Simulation summary

trigonal MnTiAs2 in P-3m1, No. 164 by r2SCAN meta-GGA → imaginary part of the interband dielectric function at 0.5 eV 14, imaginary part of the interband dielectric function at 0.75 eV 19, imaginary part of the interband dielectric function at 1 eV 27, imaginary part of the interband dielectric function at 1.25 eV 20, imaginary part of the interband dielectric function at 1.5 eV 18, imaginary part of the interband dielectric function at 2 eV 17
tetragonal BiAlPd2Zr2 in I-42d, No. 122 by r2SCAN meta-GGA → high-frequency dielectric constant ε_∞ 20.2, lattice contribution to the static dielectric constant 4.39, refraction index 4.50, Δn 0.033, sub-bandgap reflectance 0.405, electronic dipole polarizability 26.3 Å³ per formula unit